First-principles data

Formula; Symmetry; Functional; Result
KBrF6; R-3m; r²SCAN; "unit cell volume (hexagonal axes) 357.3 Å³; number of atoms in the cell 24; volume per atom 14.89 Å³"
MoCs2OF5; I4mm, tetragonal; r²SCAN; volume of the conventional unit cell (18 atoms) 380.5 Å³